r²SCAN with HSE06 band edges run on gallium nitride (0001) with a silica overlayer (remark: a learned potential made the glass; doubtful; this method missed its lab check) finished: internal photoemission threshold = 6.21 eV